DFT results

* co-substituted PdAl (Au on 1/12 Pd sites, Sn on 2/12 Al sites): r²SCAN (V_compound − V_elements)/V_elements -7.96 %, heat of formation (ΔH_form) -0.7994 eV/atom, energy relative to competing phases 0.0426 eV/atom
* co-substituted Cu10Sn3 (Au on 6/20 Cu sites, Al on 2/6 Sn sites): r²SCAN (V_compound − V_elements)/V_elements -4.57 %, heat of formation (ΔH_form) -0.0662 eV/atom, energy relative to competing phases 0.068 eV/atom
* PdSn with Ni on 1 of 12 Pd sites: r²SCAN (V_compound − V_elements)/V_elements -8.67 %, heat of formation (ΔH_form) -0.539 eV/atom, energy relative to competing phases 0.010 eV/atom
* co-substituted AuSn2 (Fe on 1/8 Au sites, Bi on 2/16 Sn sites): r²SCAN (V_compound − V_elements)/V_elements -0.09 %, heat of formation (ΔH_form) -0.1028 eV/atom, energy relative to competing phases 0.0472 eV/atom